DFT results

[DFT-HSE06] BeCuGaS₄Zn (I4̄): unit cell volume (16 atoms) = 285.6 Å³
[DFT-PBEsol] Al₂GaInN₈Sc₄ (P2/m): unit cell volume = 167.9 Å³, number of atoms in the cell = 16
[DFT-PBEsol] AsMo (P6̄m2): unit cell volume (Z = 1) = 31.61 Å³
[DFT-PBE] YMgInTe3 (R3m): unit cell volume (hexagonal axes) = 625.1 Å³, number of atoms in the cell = 18
[r2SCAN+rVV10] Ca₂MgO₆Te (P2₁/c): unit cell volume (Z = 2) = 231.2 Å³
[DFT-r2SCAN] Fe₄Zn₉Zr₁₁ (Cmmm): unit cell volume = 846.2 Å³, number of formula units Z = 2
[DFT-PBE] rock salt MgSe: unit cell volume (Z = 4) = 167.1 Å³
[PET-MAD-S 1.6 (machine-learned potential)] ZrTiN2 (Cmmm): unit cell volume (32 atoms) = 348.6 Å³
[DFT-r2SCAN] Ge₂Mg₄PdPt (P6̄m2): unit cell volume = 141.6 Å³, number of formula units Z = 1
[r2SCAN+rVV10] BiO₆Ra₂Y (Fm3̄m): unit cell volume (40 atoms) = 649.6 Å³
[DFT-PBEsol] Mo₂N₃Nb (P6̄): unit cell volume (Z = 1) = 64.91 Å³
[rev-vdW-DF2] MgSe₂Sn (Pmmn): unit cell volume = 226.3 Å³, number of atoms in the cell = 8, volume per atom = 28.29 Å³
[DFT-r2SCAN] Al₅Co₄Ti (P4/mmm): unit cell volume = 121.7 Å³, number of formula units Z = 1, volume per atom = 12.17 Å³
[vdW-DF-cx] NaBiS2 (R-3m): unit cell volume (hexagonal axes, Z = 3) = 288.5 Å³, volume per atom = 24.04 Å³
[r2SCAN+D4] Ba₂O₁₅P₅Rb (Pc): unit cell volume (46 atoms) = 686.8 Å³, volume per atom = 14.93 Å³
[DFT-r2SCAN] MoN₆Zr₅ (P3̄m1): unit cell volume = 140.6 Å³, number of atoms in the cell = 12, volume per atom = 11.71 Å³